rev-vdW-DF2 predicts that trigonal Ti3Se4Te2 (P-3m1, no. 164) has a conventional cell volume of 210.8 Å³, a number of atoms in the cell of 9 and a volume per atom of 23.42 Å³.
r²SCAN gives hexagonal GaSc3 (P63/mmc, no. 194) a conventional cell volume of 168.6 Å³ and a number of formula units Z of 2.
r2SCAN+rVV10 gives BaAg2InSe4 (I-42m) a conventional cell volume (Z = 2) of 428.3 Å³ and a volume per atom of 26.77 Å³.
TM predicts that M-type TaYO4 has a conventional cell volume of 295.0 Å³ and a number of formula units Z of 4.
r²SCAN gives RuPtIn2Sn2 (R-3m) a conventional cell volume (hexagonal axes) of 387.9 Å³ and a number of formula units Z of 3.
r²SCAN predicts that tetragonal Al2SSe2 (I41md, no. 109) has a conventional cell volume of 545.9 Å³ and a number of formula units Z of 4.
r²SCAN gives orthorhombic Ni2Ti2Si3 (Cmcm, no. 63) a conventional cell volume (Z = 4) of 372.1 Å³ and a volume per atom of 13.29 Å³.
PET-OMat-S (machine-learned potential) gives cubic Ga3Ge (Fm-3m, no. 225) a conventional cell volume of 309.3 Å³ and a number of atoms in the cell of 16.
AM05 gives hexagonal Co3LuB2 (P6/mmm, no. 191) a conventional cell volume (Z = 1) of 61.56 Å³ and a volume per atom of 10.26 Å³.
MACE-MPA-0 (machine-learned potential) predicts that tetragonal AuRhMn (P4/nmm, no. 129) has a conventional cell volume (Z = 2) of 94.98 Å³.
revPBE predicts that Li2TaNbO6 (R3) has a conventional cell volume (hexagonal axes) of 337.4 Å³, a number of formula units Z of 3 and a volume per atom of 11.25 Å³.
r²SCAN gives cubic RhMo3 (Pm-3n, no. 223) a conventional cell volume (Z = 2) of 122.0 Å³.